Calculated properties

Formula & Symmetry & System & Functional & Remark & Formation energy [eV/atom] & lab value \\
\hline
CuAl$_{2}$P$_{4}$O$_{14}$ & P2$_{1}$/c & - & r2SCAN+U & - & -2.60 & - \\
copper niobate & C2/m & - & r2SCAN+U & - & -2.47 & - \\
IrTi$_{2}$Si$_{5}$ & C222 & - & WC & doubtful: it includes the strain energy of another functional's geometry & -0.55 & - \\
Cu$_{2}$SrBaO$_{8}$ & P1 & - & HSE06 & doubtful: it includes the strain energy of another functional's geometry & -1.06 & - \\
SnNbNi$_{2}$ & Fm$\bar{3}$m & - & PBE & - & -0.20 & - \\
gamma-Ni$_{31}$Si$_{12}$ & - & - & r2SCAN0 & - & -0.37 & formation enthalpy = -1850 kJ/mol \\
MnCr2O4 & Fd-3m & - & r2SCAN+U & - & -2.34 & - \\
Mn2Pd5Zn & Pbam & - & r2SCAN & - & -0.50 & - \\
Al$_{4}$GaY & Immm & - & r2SCAN & - & -0.21 & - \\
Ag7InSn2 & C2/m & - & GAM & - & -0.05 & - \\
SmPr$_{2}$Cs$_{3}$Se$_{6}$ & C2/m & - & r2SCAN+rVV10 & - & -2.03 & - \\
Al$_{5}$N$_{3}$PAs & R3m & - & PBEsol & - & -0.75 & - \\
Rh$_{4}$Sr$_{3}$Sb$_{4}$ & I$\bar{4}$3m & - & r2SCAN & - & -0.79 & - \\
ZrBaLi$_{2}$O$_{4}$ & I$\bar{4}$2m & - & MACE-MPA-0 (machine-learned potential) & - & -2.75 & - \\
ZnAu$_{2}$Ag & Immm & - & r2SCAN & - & -0.12 & - \\
In$_{2}$Ag$_{2}$ScYLi$_{2}$ & P$\bar{4}$m2 & - & r2SCAN & - & -0.43 & - \\
PtV$_{2}$Nb$_{2}$ & Pm & Pm order with 52% unlike pairs & revTPSS & doubtful: it includes the strain energy of another functional's geometry & -0.19 & - \\
Be2SnSiP4 & I-4 & - & r2SCAN & - & -0.36 & - \\
Os$_{2}$B$_{3}$ & P6$_{3}$/mmc & - & r2SCAN & - & -0.27 & - \\
BaSeO4 & Pnma & - & r2SCAN & - & -1.88 & formation enthalpy = -1146.4 kJ/mol (single crystal, 298.15 K) \\
W$_{0.5}$Ta$_{1.5}$B & I4/mcm & random solid solution & r2SCAN & The cell didn't keep the structure that is given, since the atoms of one kind of site moved 0.22 Å together, so its values are those of a distorted form & -0.53 & - \\
mercurous sulfate & P2/c & - & HSE06 & - & -1.01 & formation enthalpy = -741.99 kJ/mol (298 K) \\
AgLaCa$_{2}$F$_{8}$ & I4/mmm & - & r2SCAN & - & -3.78 & - \\
ZrPtPdZn & F-43m & - & rMS-RPBEl & - & -0.80 & - \\
Ba$_{5}$Sb$_{2}$OSe & P4/mmm & - & SevenNet-0 (machine-learned potential) & - & -1.63 & - \\
NpCaKCl$_{6}$ & P$\bar{3}$1c & - & r2SCAN+rVV10 & - & -2.53 & - \\
Ag$_{6}$Nb$_{2}$Ta & R$\bar{3}$m & - & r2SCAN & - & 0.29 & - \\
Al$_{2}$Ag$_{9}$Ba$_{3}$ & Immm & - & r2SCAN & - & -0.17 & - \\
NiPtS$_{4}$ & C2/m & - & r2SCAN+D3(BJ) & - & -0.45 & - \\
Cu$_{2}$Zr$_{4}$O & Fd$\bar{3}$m & - & r2SCAN & - & -0.98 & - \\
La8Ir4Pd & I4/mcm & - & r2SCAN & - & -0.68 & - \\
FeSi-type rhenium monosilicide & - & - & r2SCAN+SOC & - & -0.25 & formation enthalpy = -52.7 kJ/mol (298 K) \\